First-principles data

r2SCAN predicts that SrAgF4 (I41/a) has an electron density of states mass of 6.9 m_e, an effective density of conduction states at 300 K of 4.6e+20 per cm³, a distance to the next conduction band of its spin of 3.45 eV, a hole mass of 19 m_e, a hole density of states mass of 31 m_e and an effective density of valence states at 300 K of 4.3e+21 per cm³.
r2SCAN+U+rVV10 predicts that Cs2HgCoCl6 (Fm-3m) has an electron density of states mass of 0.27 m_e, an effective density of conduction states at 300 K of 3.5e+18 per cm³, a distance to the next conduction band of its spin of 1.16 eV, a hole mass of 0.62 m_e, a hole density of states mass of 1.4 m_e and an effective density of valence states at 300 K of 4.3e+19 per cm³.